Simulation summary

According to DFT (r2SCAN), La2Mn2AlGe3 [I-4m2] has a volume of the unit cell of 678.4 Å³, a number of atoms in the cell of 32 and a volume per atom of 21.20 Å³.